According to EAM (force field), Al5W [R32, No. 155] (remark: doubtful: it relaxed to a cell whose proportions differ from the given one's by over 8%) has a conventional cell volume (hexagonal axes, Z = 3) of 306.7 Å³ and a volume per atom of 17.04 Å³.
According to r2SCAN, Hf3NbZn4 [P4/mmm, No. 123] has a conventional cell volume (8 atoms) of 137.9 Å³.
According to r2SCAN, PSc3Te2 [C2/c, No. 15] has a conventional cell volume (24 atoms) of 558.4 Å³ and a volume per atom of 23.27 Å³.
According to LDA, Se2Ti [R3m, No. 160] has a conventional cell volume (hexagonal axes) of 181.7 Å³ and a number of formula units Z of 3.